According to r²SCAN+rVV10, hexagonal ordered W0.75Mo0.25Se2 in P-6m2, no. 187 has a unit cell volume (12 atoms) of 248.0 Å³.

According to r2SCAN, cubic CoAlSb in F-43m, no. 216 has a unit cell volume (Z = 4) of 199.0 Å³.